Simulation summary

compound  space group  system  method  remark  result  experiment
NpS  Fm-3m  +1.6% biaxial strain in the (001) plane  DFT (PBEsol)  -  calculated band gap 0.00 eV  -
Ca(OH)$_{2}$ (calcium dihydroxide)  P2$_{1}$/c, No. 14  hole transport  HSE06 + SOC  -  absolute Seebeck coefficient S(T = 600 K) at doping level N = 1e+18 cm⁻³ 798 μV K⁻¹; absolute Seebeck coefficient S(T = 600 K) at doping level N = 1e+19 cm⁻³ 599 μV K⁻¹; absolute Seebeck coefficient S(T = 600 K) at doping level N = 1e+20 cm⁻³ 401 μV K⁻¹; absolute Seebeck coefficient S(T = 600 K) at doping level N = 1e+21 cm⁻³ 206 μV K⁻¹  -
KPdIrO6  P312  -  r2SCAN meta-GGA  -  site-resolved magnetic moment (Ir) 0.67 Bohr magnetons  -
KLaP$_{4}$O$_{12}$ (potassium lanthanum tetraphosphate)  P2$_{1}$, No. 4  -  r2SCAN shifted to the HSE06 gap  -  long-wavelength index of refraction 1.58; ε$_{inf}$ 2.50; refractive index at a wavelength of 589 nm 1.59; double refraction at long wavelengths 0.009; optical anisotropy Δn (589 nm) 0.010; Abbe number 80  -
In$_{2}$TeSe$_{2}$  C2/m, No. 12  -  r2SCAN + SOC  The undoped crystal's own electrons and holes change the coefficient by 10 μV/K or more up to 10¹⁸ per cm³ at 600 K and up to 10¹⁹ at 900 K, and the second set's often at heavier doping and lower temperature too. Those values, of which some even have their sign reversed, hang on the gap, and on giving electrons and holes the same relaxation time. r2SCAN usually makes a gap too narrow. HSE06 gives these bands a gap of 0.91 eV  Seebeck coefficient S of the undoped material at 600 K -231 μV K⁻¹; Seebeck coefficient S of the undoped material at 900 K -171 μV K⁻¹  -
InAl$_{5}$P$_{3}$Sb$_{3}$  P3m1, No. 156  +1.6% equibiaxial strain in (0001)  mBEEF  -  cell volume per atom 26.0 Å³/atom  -
α-elemental bismuth  -  -  HSE06 hybrid DFT  doubtful  density of electronic states g(E) within roughly 0.4 eV on either side of the Fermi level 0.131 states/eV per atom  -
Eu$_{2}$O$_{2}$(CO$_{3}$)  Cmcm, No. 63  -  HSE06 hybrid DFT  -  calculated minimum direct band gap 3.28 eV  -
magnesium iron niobium oxide (Mg$_{30}$FeNbO$_{32}$)  P4/mmm, No. 123  -  r2SCAN+U  -  minimum Mg–O interatomic distance 2.01 Å; minimum Fe–O interatomic distance 2.13 Å; minimum Nb–O interatomic distance 2.22 Å  -
Ga2AlAs2P  Imm2  -  HSE06 hybrid DFT  -  calculated minimum direct band gap 2.247 eV  -
TlMnIBr$_{2}$  P2$_{1}$/m, No. 11  -  r2SCAN+U+rVV10  -  average QTAIM charge of Tl 0.68 e; average QTAIM charge of Mn 1.29 e; average QTAIM charge of I -0.59 e; average QTAIM charge of Br -0.69 e  -
intermetallic NiAgBi$_{2}$  P$\bar{3}$m1, No. 164  -  r2SCAN meta-GGA  -  K$_{0}$ 76 GPa  -
barium strontium molybdenum nitride (BaSr$_{2}$MoN$_{4}$)  Pmn2$_{1}$, No. 31  -  r2SCAN meta-GGA  -  modulus of the strontium nuclear quadrupole coupling e²Qq/h 29.9 MHz; highest Sr NQR frequency 4.96 MHz; electric field gradient V$_{zz}$ at Mo 6.61 ×10²¹ V/m²; Mo quadrupolar asymmetry parameter η$_{Q}$ 0.33; modulus of the molybdenum nuclear quadrupole coupling e²Qq/h 3.52 MHz; highest Mo NQR frequency 1.03 MHz  -
K$_{3}$ErSi$_{3}$O$_{8}$(OH)$_{2}$  Pnma, No. 62  K on the Er site (K$_\text{Er}$)  r2SCAN with HSE06 band edges  further charges may be stable  E$_{ZPL}$ (electron capture, initial charge -1) 3.61 eV; Franck–Condon shift for electron capture at charge -1 1.40 eV; mean phonon energy ħω for electron capture at q = -1 84 meV; classical CC-diagram barrier to nonradiative electron trapping by a defect of charge -1 0.88 eV; peak emission energy E$_{em}$ for electron capture at charge -1 (if radiative) 2.21 eV; PL FWHM (300 K, electron capture, initial charge -1) 0.84 eV  -
Ba$_{8}$Al$_{10}$O$_{5}$(BO$_{3}$)$_{12}$  P$\bar{1}$, No. 2  H interstitial (H$_\text{i}$)  r2SCAN with HSE06 band edges  -  transition level ε(+/-) measured from the VBM 3.88 eV; transition level ε(+/-) measured down from the CBM 2.36 eV  -
Zn2SeTe  R3m  -  HISS  -  calculated minimum direct band gap 1.873 eV  ZnSe0.5Te0.5 (alloy, F-43m): band gap 2.12 eV
orthorhombic PdGe (011)/orthorhombic Y$_{4}$C$_{5}$ (100)  -  -  r2SCAN+rVV10  -  separation work 1.99 J/m²; smallest cross-interface atomic separation 2.08 Å; Φ(PdGe) − Φ(Y$_{4}$C$_{5}$) 1.18 eV  -
ZnAlAsSe  R3m, No. 160  Al-site vacancy (V$_\text{Al}$)  r2SCAN with HSE06 band edges  -  number of unpaired spins in charge state +3 0.00; number of unpaired spins in charge state +1 0.00; number of unpaired spins in charge state 0 3; number of unpaired spins in charge state -1 2; number of unpaired spins in charge state -2 1; number of unpaired spins in charge state -3 0.00  -
TaTe$_{4}$ (tantalum tetratelluride)  P4/mcc, No. 124  n-type conduction  HSE06 + SOC  -  absolute Seebeck coefficient S(T = 300 K) at doping level N = 1e+18 cm⁻³ -4 μV K⁻¹; absolute Seebeck coefficient S(T = 300 K) at doping level N = 1e+19 cm⁻³ -4 μV K⁻¹; absolute Seebeck coefficient S(T = 300 K) at doping level N = 1e+20 cm⁻³ -4 μV K⁻¹; absolute Seebeck coefficient S(T = 300 K) at doping level N = 1e+21 cm⁻³ -5 μV K⁻¹  -
nickel gold antimonide (Ni$_{3}$AuSb$_{8}$)  R$\bar{3}$, No. 148  (0001)-oriented surface, 10.9 Å thick film  DFT (PBEsol)  -  work function Φ 4.44 eV  -
ZB indium monoarsenide  -  -  r2SCAN+rVV10  -  per-axis rms displacement of In atoms from equilibrium at 298 K 0.110 Å; per-axis rms displacement of As atoms from equilibrium at 298 K 0.101 Å  -
C22H18Cl2N2Pd  P-1  -  r2SCAN meta-GGA  -  r2SCAN band gap without spin-orbit coupling 2.64 eV  -
cesium americium telluride (CsAmTe$_{4}$)  P4/nbm, No. 125  -  r2SCAN+rVV10  -  average atomic basin volume of cesium from Bader analysis 40.9 Å^3; average atomic basin volume of americium from Bader analysis 22.8 Å^3; average atomic basin volume of tellurium from Bader analysis 40.0 Å^3  -
palladium gold silicide (Pd$_{2}$AuSi$_{4}$)  R$\bar{3}$m, No. 166  -  r2SCAN meta-GGA  -  intensity reflection coefficient at 450 nm 49 %; intensity reflection coefficient at 550 nm 53 %; intensity reflection coefficient at 633 nm 58 %; intensity reflection coefficient at 650 nm 59 %  -